Calculated properties

Crystal & Space group & Functional & Static SHG d_max (parallel polarizations) [pm/V] & Powder-averaged static SHG coefficient [pm/V] \\
\hline
HgZn2Se3 & Cc & r2SCAN, static, by perturbation theory & 76.79 & 54.48 \\
Er₄O₄S₃ & Amm2, No. 38 & r2SCAN, static, by perturbation theory & 10.01 & 5.69 \\